First-principles data

## SrCr$_6$Ge$_6$ (Amm2)
r²SCAN results
energy above hull: 40 meV/atom
cohesive energy: 3.64 eV/atom
states at Fermi level: 0.31 per eV per atom
unenhanced Sommerfeld coefficient: 9.5 mJ/(mol K²)
density: 6.42 g/cm³

## SrY$_3$Ir$_8$ (R3m)
r²SCAN results
energy above hull: 17 meV/atom
cohesive energy: 6.66 eV/atom
states at Fermi level: 0.73 per eV per atom
unenhanced Sommerfeld coefficient: 20.8 mJ/(mol K²)
density: 14.45 g/cm³
formation energy with spin-orbit coupling: -0.737 eV/atom

## Mg$_8$AuGa$_2$ (C2/m)
r²SCAN results
energy above hull: 35 meV/atom
cohesive energy: 2.28 eV/atom
states at Fermi level: 0.32 per eV per atom
unenhanced Sommerfeld coefficient: 8.4 mJ/(mol K²)
density: 3.99 g/cm³
formation energy with spin-orbit coupling: -0.219 eV/atom

## TlCuZrTe$_2$S (Cmcm)
r2SCAN+rVV10 results
energy above hull: 5 meV/atom
cohesive energy: 4.27 eV/atom
states at Fermi level: 0.015 per eV per atom
unenhanced Sommerfeld coefficient: 0.24 mJ/(mol K²)
density: 7.12 g/cm³
formation energy with spin-orbit coupling: -0.814 eV/atom

## La$_2$Y$_3$In$_4$ (P2$_1$/c)
r²SCAN results
energy above hull: 0.0 meV/atom
cohesive energy: 3.95 eV/atom
states at Fermi level: 0.62 per eV per atom
unenhanced Sommerfeld coefficient: 13.14 mJ/(mol K²)
density: 6.03 g/cm³

## TiP-type hafnium monophosphide (HfP)
r²SCAN results
energy above hull: 0.0 meV/atom
cohesive energy: 6.31 eV/atom
states at Fermi level: 0.27 per eV per atom
unenhanced Sommerfeld coefficient: 1.28 mJ/(mol K²)
density: 9.68 g/cm³
formation energy with spin-orbit coupling: -1.436 eV/atom
measured: density = 9.78 g/cm³ (hexagonal, theoretical density)

## Mg2PdPt3Si4 (P-4m2)
r²SCAN results
energy above hull: 100 meV/atom
cohesive energy: 4.95 eV/atom
states at Fermi level: 0.43 per eV per atom
unenhanced Sommerfeld coefficient: 10.2 mJ/(mol K²)
density: 8.74 g/cm³
formation energy with spin-orbit coupling: -0.622 eV/atom

## NbNi$_5$Zn$_2$ (I4/mmm)
r²SCAN results
energy above hull: 0.0 meV/atom
cohesive energy: 4.35 eV/atom
states at Fermi level: 0.34 per eV per atom
unenhanced Sommerfeld coefficient: 6.32 mJ/(mol K²)
density: 9.08 g/cm³

## KGdAu$_2$Sb$_2$ (P$\bar{3}$m1)
r2SCAN+rVV10 results
energy above hull: 0.0 meV/atom
cohesive energy: 3.84 eV/atom
states at Fermi level: 0.15 per eV per atom
unenhanced Sommerfeld coefficient: 2.10 mJ/(mol K²)
density: 8.32 g/cm³
formation energy with spin-orbit coupling: -0.776 eV/atom

## Fe$_2$Pt$_3$Cu (P4/mmm)
r²SCAN results
energy above hull: 30 meV/atom
cohesive energy: 5.35 eV/atom
states at Fermi level: 0.60 per eV per atom
unenhanced Sommerfeld coefficient: 8.46 mJ/(mol K²)
density: 15.29 g/cm³
formation energy with spin-orbit coupling: -0.287 eV/atom

## Ta$_5$Ga$_{13}$ (Cmmm)
r²SCAN results
energy above hull: 0.0 meV/atom
cohesive energy: 4.49 eV/atom
states at Fermi level: 0.26 per eV per atom
unenhanced Sommerfeld coefficient: 11.2 mJ/(mol K²)
density: 10.62 g/cm³
formation energy with spin-orbit coupling: -0.230 eV/atom

## Sr$_8$GaAl$_2$ (C2/m)
r²SCAN results
energy above hull: 23 meV/atom
cohesive energy: 2.38 eV/atom
states at Fermi level: 0.31 per eV per atom
unenhanced Sommerfeld coefficient: 7.9 mJ/(mol K²)
density: 3.15 g/cm³

## Ti₄TbCa₃O₁₂ (Pm)
r2SCAN+U results
energy above hull: 0.0 meV/atom
states at Fermi level: 0.16 per eV per atom
unenhanced Sommerfeld coefficient: 7.4 mJ/(mol K²)
density: 4.89 g/cm³
net moment without 4f moments: 1 μB per formula unit

## Ca$_2$TiIr$_4$Ge$_3$ (P$\bar{4}$m2)
r²SCAN results
energy above hull: 8 meV/atom
cohesive energy: 5.68 eV/atom
states at Fermi level: 0.42 per eV per atom
unenhanced Sommerfeld coefficient: 9.9 mJ/(mol K²)
density: 10.24 g/cm³
formation energy with spin-orbit coupling: -0.762 eV/atom

## Nb$_4$C$_3$ (R3m)
r²SCAN results
energy above hull: 86 meV/atom
cohesive energy: 7.53 eV/atom
states at Fermi level: 0.36 per eV per atom
unenhanced Sommerfeld coefficient: 6.02 mJ/(mol K²)
density: 7.73 g/cm³

## Pd$_7$BiP$_2$ (I4/mmm)
r²SCAN results
energy above hull: 46 meV/atom
cohesive energy: 4.20 eV/atom
states at Fermi level: 0.49 per eV per atom
unenhanced Sommerfeld coefficient: 11.5 mJ/(mol K²)
density: 10.48 g/cm³
formation energy with spin-orbit coupling: -0.398 eV/atom

## La$_2$CoNi$_3$ (R$\bar{3}$m)
r²SCAN results
energy above hull: 82 meV/atom
cohesive energy: 4.57 eV/atom
states at Fermi level: 0.68 per eV per atom
unenhanced Sommerfeld coefficient: 9.60 mJ/(mol K²)
density: 8.70 g/cm³

## LaAu2Zn3 (P6/mmm)
r²SCAN results
energy above hull: 5 meV/atom
cohesive energy: 3.07 eV/atom
states at Fermi level: 0.52 per eV per atom
unenhanced Sommerfeld coefficient: 7.38 mJ/(mol K²)
density: 10.53 g/cm³
formation energy with spin-orbit coupling: -0.553 eV/atom

## Au$_6$GaAl (I4/mmm)
r²SCAN results
energy above hull: 80 meV/atom
cohesive energy: 3.48 eV/atom
states at Fermi level: 0.34 per eV per atom
unenhanced Sommerfeld coefficient: 6.48 mJ/(mol K²)
density: 15.37 g/cm³
formation energy with spin-orbit coupling: -0.120 eV/atom

## BaRu3O12 (R3c)
r²SCAN results
energy above hull: 123 meV/atom
cohesive energy: 4.49 eV/atom
states at Fermi level: 0.75 per eV per atom
unenhanced Sommerfeld coefficient: 28.5 mJ/(mol K²)
density: 2.96 g/cm³

## Au$_2$SiTe$_4$ (I$\bar{4}$2m)
r2SCAN+rVV10 results
energy above hull: 104 meV/atom
cohesive energy: 3.19 eV/atom
states at Fermi level: 0.54 per eV per atom
unenhanced Sommerfeld coefficient: 8.89 mJ/(mol K²)
density: 7.53 g/cm³
formation energy with spin-orbit coupling: 0.022 eV/atom

## SmMgIn (P-62m)
r²SCAN results
energy above hull: 0.0 meV/atom
states at Fermi level: 0.13 per eV per atom
unenhanced Sommerfeld coefficient: 0.90 mJ/(mol K²)
density: 6.08 g/cm³

## NiCu5Al6 (Cmmm)
r²SCAN results
energy above hull: 47 meV/atom
cohesive energy: 4.09 eV/atom
states at Fermi level: 0.19 per eV per atom
unenhanced Sommerfeld coefficient: 5.3 mJ/(mol K²)
density: 5.88 g/cm³

## MnRh (Cmmm)
r²SCAN results
energy above hull: 39 meV/atom
cohesive energy: 4.72 eV/atom
states at Fermi level: 0.69 per eV per atom
unenhanced Sommerfeld coefficient: 3.26 mJ/(mol K²)
density: 9.51 g/cm³

## MoMn4Ga (F-43m)
r²SCAN results
energy above hull: 254 meV/atom
cohesive energy: 3.43 eV/atom
states at Fermi level: 0.93 per eV per atom
unenhanced Sommerfeld coefficient: 13.14 mJ/(mol K²)
density: 8.28 g/cm³

## K$_2$AgAuTe$_2$ (P$\bar{6}$m2)
r2SCAN+rVV10 results
energy above hull: 2 meV/atom
cohesive energy: 3.04 eV/atom
states at Fermi level: 0.013 per eV per atom
unenhanced Sommerfeld coefficient: 0.18 mJ/(mol K²)
density: 5.79 g/cm³
formation energy with spin-orbit coupling: -0.724 eV/atom

## Ti$_2$FeCo$_3$ (P$\bar{3}$m1)
r²SCAN results
energy above hull: 20 meV/atom
cohesive energy: 5.03 eV/atom
states at Fermi level: 0.47 per eV per atom
unenhanced Sommerfeld coefficient: 6.60 mJ/(mol K²)
density: 7.18 g/cm³

## La$_3$Zn$_2$In (P4/mmm)
r²SCAN results
energy above hull: 21 meV/atom
cohesive energy: 3.28 eV/atom
states at Fermi level: 0.88 per eV per atom
unenhanced Sommerfeld coefficient: 12.42 mJ/(mol K²)
density: 6.56 g/cm³

## Cu₂NdGe₂ (I4/mmm)
r²SCAN results
energy above hull: 0.0 meV/atom
states at Fermi level: 0.24 per eV per atom
unenhanced Sommerfeld coefficient: 2.85 mJ/(mol K²)
density: 7.94 g/cm³

## Y$_7$Te$_2$ (Pnma)
r2SCAN+rVV10 results
energy above hull: 51 meV/atom
cohesive energy: 4.60 eV/atom
states at Fermi level: 0.56 per eV per atom
unenhanced Sommerfeld coefficient: 11.88 mJ/(mol K²)
density: 5.22 g/cm³
formation energy with spin-orbit coupling: -0.663 eV/atom

## YWN$_2$ (Pnma)
r²SCAN results
energy above hull: 0.0 meV/atom
cohesive energy: 6.67 eV/atom
states at Fermi level: 0.06 per eV per atom
unenhanced Sommerfeld coefficient: 0.52 mJ/(mol K²)
density: 10.43 g/cm³
formation energy with spin-orbit coupling: -1.243 eV/atom

## NiCu$_{15}$ (P$\bar{6}$m2)
r²SCAN results
energy above hull: 16 meV/atom
cohesive energy: 3.93 eV/atom
states at Fermi level: 0.37 per eV per atom
unenhanced Sommerfeld coefficient: 14.1 mJ/(mol K²)
density: 9.23 g/cm³